## MnZnSeS in R3m, rhombohedral
r2SCAN results
vibrational free energy (50 K): 32 meV/atom
vibrational free energy (100 K): 28 meV/atom
vibrational free energy (200 K): 9 meV/atom
vibrational free energy (298 K): -21 meV/atom
vibrational free energy (600 K): -156 meV/atom
vibrational free energy (1000 K): -393 meV/atom

## ZnFeRhO4 in Imma
r2SCAN+U results
vibrational free energy (50 K): 68 meV/atom
vibrational free energy (100 K): 67 meV/atom
vibrational free energy (200 K): 59 meV/atom
vibrational free energy (298 K): 44 meV/atom
vibrational free energy (600 K): -37 meV/atom
vibrational free energy (1000 K): -200 meV/atom

## ordered Mg0.75Hg0.25S in Pmn2_1, orthorhombic
r2SCAN results
vibrational free energy (50 K): 41 meV/atom
vibrational free energy (100 K): 37 meV/atom
vibrational free energy (200 K): 20 meV/atom
vibrational free energy (298 K): -6 meV/atom
vibrational free energy (600 K): -127 meV/atom
vibrational free energy (1000 K): -347 meV/atom

## CaPt3O6 in Cmmm
r2SCAN results
vibrational free energy (50 K): 72 meV/atom
vibrational free energy (100 K): 71 meV/atom
vibrational free energy (200 K): 62 meV/atom
vibrational free energy (298 K): 47 meV/atom
vibrational free energy (600 K): -33 meV/atom
vibrational free energy (1000 K): -195 meV/atom

## RhGaZn3O6 in R3m, rhombohedral
r2SCAN results
vibrational free energy (50 K): 67 meV/atom
vibrational free energy (100 K): 65 meV/atom
vibrational free energy (200 K): 56 meV/atom
vibrational free energy (298 K): 41 meV/atom
vibrational free energy (600 K): -44 meV/atom
vibrational free energy (1000 K): -212 meV/atom

## MnNiTeS in R3m, rhombohedral
r2SCAN+rVV10 results
vibrational free energy (50 K): 32 meV/atom
vibrational free energy (100 K): 27 meV/atom
vibrational free energy (200 K): 8 meV/atom
vibrational free energy (298 K): -23 meV/atom
vibrational free energy (600 K): -159 meV/atom
vibrational free energy (1000 K): -399 meV/atom

## Ba2GaNbO6 in Fm-3m
r2SCAN results
vibrational free energy (50 K): 57 meV/atom
vibrational free energy (100 K): 56 meV/atom
vibrational free energy (200 K): 45 meV/atom
vibrational free energy (298 K): 27 meV/atom
vibrational free energy (600 K): -69 meV/atom
vibrational free energy (1000 K): -251 meV/atom

## InScS3 in Cmc2_1, orthorhombic
r2SCAN+rVV10 results
vibrational free energy (50 K): 38 meV/atom
vibrational free energy (100 K): 35 meV/atom
vibrational free energy (200 K): 18 meV/atom
vibrational free energy (298 K): -8 meV/atom
vibrational free energy (600 K): -131 meV/atom
vibrational free energy (1000 K): -352 meV/atom

## orthorhombic Ca2Si
r2SCAN results
vibrational free energy (50 K): 32 meV/atom
vibrational free energy (100 K): 28 meV/atom
vibrational free energy (200 K): 11 meV/atom
vibrational free energy (298 K): -18 meV/atom
vibrational free energy (600 K): -148 meV/atom
vibrational free energy (1000 K): -380 meV/atom

## La4Sr3O9 in R3, rhombohedral
r2SCAN results
vibrational free energy (50 K): 42 meV/atom
vibrational free energy (100 K): 39 meV/atom
vibrational free energy (200 K): 22 meV/atom
vibrational free energy (298 K): -4 meV/atom
vibrational free energy (600 K): -124 meV/atom
vibrational free energy (1000 K): -341 meV/atom

## Cu4TiTe4 in I-42m
r2SCAN results
vibrational free energy (50 K): 25 meV/atom
vibrational free energy (100 K): 19 meV/atom
vibrational free energy (200 K): -5 meV/atom
vibrational free energy (298 K): -40 meV/atom
vibrational free energy (600 K): -192 meV/atom
vibrational free energy (1000 K): -453 meV/atom

## Sm3Sb5O12 in I-43m, cubic
r2SCAN results
vibrational free energy (50 K): 56 meV/atom
vibrational free energy (100 K): 53 meV/atom
vibrational free energy (200 K): 41 meV/atom
vibrational free energy (298 K): 20 meV/atom
vibrational free energy (600 K): -82 meV/atom
vibrational free energy (1000 K): -274 meV/atom

## Zn2Zr4O in C2/m, monoclinic
r2SCAN results
vibrational free energy (50 K): 34 meV/atom
vibrational free energy (100 K): 31 meV/atom
vibrational free energy (200 K): 14 meV/atom
vibrational free energy (298 K): -14 meV/atom
vibrational free energy (600 K): -142 meV/atom
vibrational free energy (1000 K): -371 meV/atom

## LaCN2Br in P2_1/m, monoclinic
r2SCAN results
vibrational free energy (50 K): 82 meV/atom
vibrational free energy (100 K): 79 meV/atom
vibrational free energy (200 K): 66 meV/atom
vibrational free energy (298 K): 44 meV/atom
vibrational free energy (600 K): -57 meV/atom
vibrational free energy (1000 K): -244 meV/atom

## InMgY in P-62m, hexagonal
r2SCAN results
vibrational free energy (50 K): 27 meV/atom
vibrational free energy (100 K): 22 meV/atom
vibrational free energy (200 K): 0.0 meV/atom
vibrational free energy (298 K): -32 meV/atom
vibrational free energy (600 K): -177 meV/atom
vibrational free energy (1000 K): -427 meV/atom

## MnKPO3F3 in P2_1/c, monoclinic
r2SCAN+U results
vibrational free energy (50 K): 73 meV/atom
vibrational free energy (100 K): 71 meV/atom
vibrational free energy (200 K): 60 meV/atom
vibrational free energy (298 K): 41 meV/atom
vibrational free energy (600 K): -50 meV/atom
vibrational free energy (1000 K): -226 meV/atom

## Th3Ge2 in P4/mbm, tetragonal
r2SCAN results
vibrational free energy (50 K): 19 meV/atom
vibrational free energy (100 K): 13 meV/atom
vibrational free energy (200 K): -14 meV/atom
vibrational free energy (298 K): -54 meV/atom
vibrational free energy (600 K): -218 meV/atom
vibrational free energy (1000 K): -496 meV/atom

## ZnCuF6 in R-3, rhombohedral
r2SCAN results
vibrational free energy (50 K): 51 meV/atom
vibrational free energy (100 K): 49 meV/atom
vibrational free energy (200 K): 38 meV/atom
vibrational free energy (298 K): 18 meV/atom
vibrational free energy (600 K): -83 meV/atom
vibrational free energy (1000 K): -274 meV/atom

## CaP2S6 in C2/c
r2SCAN results
vibrational free energy (50 K): 48 meV/atom
vibrational free energy (100 K): 45 meV/atom
vibrational free energy (200 K): 30 meV/atom
vibrational free energy (298 K): 5 meV/atom
vibrational free energy (600 K): -109 meV/atom
vibrational free energy (1000 K): -317 meV/atom

## PtK2Se2 in Immm, orthorhombic
r2SCAN+rVV10 results
vibrational free energy (50 K): 23 meV/atom
vibrational free energy (100 K): 18 meV/atom
vibrational free energy (200 K): -7 meV/atom
vibrational free energy (298 K): -43 meV/atom
vibrational free energy (600 K): -197 meV/atom
vibrational free energy (1000 K): -461 meV/atom

## SnMgAg2S4 in I-4, tetragonal
r2SCAN results
vibrational free energy (50 K): 33 meV/atom
vibrational free energy (100 K): 28 meV/atom
vibrational free energy (200 K): 6 meV/atom
vibrational free energy (298 K): -26 meV/atom
vibrational free energy (600 K): -167 meV/atom
vibrational free energy (1000 K): -412 meV/atom

## β-AgI in P6_3mc, hexagonal
r2SCAN+rVV10 results
vibrational free energy (50 K): 10 meV/atom
vibrational free energy (100 K): -2 meV/atom
vibrational free energy (200 K): -43 meV/atom
vibrational free energy (298 K): -96 meV/atom
vibrational free energy (600 K): -303 meV/atom
vibrational free energy (1000 K): -637 meV/atom

## AgMn3O8 in C2/m
r2SCAN+U results
vibrational free energy (50 K): 68 meV/atom
vibrational free energy (100 K): 66 meV/atom
vibrational free energy (200 K): 57 meV/atom
vibrational free energy (298 K): 39 meV/atom
vibrational free energy (600 K): -48 meV/atom
vibrational free energy (1000 K): -220 meV/atom

## NiMn3 in P6_3/mmc, hexagonal
r2SCAN results
vibrational free energy (50 K): 34 meV/atom
vibrational free energy (100 K): 32 meV/atom
vibrational free energy (200 K): 16 meV/atom
vibrational free energy (298 K): -10 meV/atom
vibrational free energy (600 K): -132 meV/atom
vibrational free energy (1000 K): -353 meV/atom

## YLaO3 in P2_1/m, monoclinic
r2SCAN results
vibrational free energy (50 K): 54 meV/atom
vibrational free energy (100 K): 52 meV/atom
vibrational free energy (200 K): 41 meV/atom
vibrational free energy (298 K): 21 meV/atom
vibrational free energy (600 K): -78 meV/atom
vibrational free energy (1000 K): -267 meV/atom

## Sn2PaNa3S6 in C2/m, monoclinic
r2SCAN results
vibrational free energy (50 K): 27 meV/atom
vibrational free energy (100 K): 22 meV/atom
vibrational free energy (298 K): -33 meV/atom
vibrational free energy (600 K): -178 meV/atom
vibrational free energy (1000 K): -429 meV/atom

## Co2AsO4Cl in P2_1/m, monoclinic
r2SCAN+U results
vibrational free energy (50 K): 64 meV/atom
vibrational free energy (100 K): 62 meV/atom
vibrational free energy (200 K): 51 meV/atom
vibrational free energy (298 K): 33 meV/atom
vibrational free energy (600 K): -61 meV/atom
vibrational free energy (1000 K): -240 meV/atom

## Y7GdO12 in I2_12_12_1, orthorhombic
r2SCAN results
vibrational free energy (50 K): 59 meV/atom
vibrational free energy (100 K): 57 meV/atom
vibrational free energy (200 K): 48 meV/atom
vibrational free energy (298 K): 32 meV/atom
vibrational free energy (600 K): -58 meV/atom
vibrational free energy (1000 K): -234 meV/atom

## In3Ho in Pm-3m, cubic
r2SCAN results
vibrational free energy (50 K): 16 meV/atom
vibrational free energy (100 K): 9 meV/atom
vibrational free energy (200 K): -21 meV/atom
vibrational free energy (298 K): -63 meV/atom
vibrational free energy (600 K): -237 meV/atom
vibrational free energy (1000 K): -527 meV/atom

## Bi3Pr4 in I-43d, cubic
r2SCAN+rVV10 results
vibrational free energy (50 K): 14 meV/atom
vibrational free energy (100 K): 5 meV/atom
vibrational free energy (200 K): -28 meV/atom
vibrational free energy (298 K): -73 meV/atom
vibrational free energy (600 K): -256 meV/atom
vibrational free energy (1000 K): -559 meV/atom

## BaSr2Ge3O9 in P-1
r2SCAN results
vibrational free energy (50 K): 64 meV/atom
vibrational free energy (100 K): 61 meV/atom
vibrational free energy (200 K): 49 meV/atom
vibrational free energy (298 K): 29 meV/atom
vibrational free energy (600 K): -68 meV/atom
vibrational free energy (1000 K): -253 meV/atom

## YScO2Se in P21/m
r2SCAN results
vibrational free energy (50 K): 54 meV/atom
vibrational free energy (100 K): 52 meV/atom
vibrational free energy (200 K): 40 meV/atom
vibrational free energy (298 K): 20 meV/atom
vibrational free energy (600 K): -81 meV/atom
vibrational free energy (1000 K): -272 meV/atom